RuIr2Te6 (space group C2/m) was studied in r2SCAN meta-GGA, where its magnetic moment equals 0.00 μB per atom. Within DFT (PBEsol), Be2NbC2 (space group P-3m1) is found to have a magnetic moment of 0.00 μB per atom.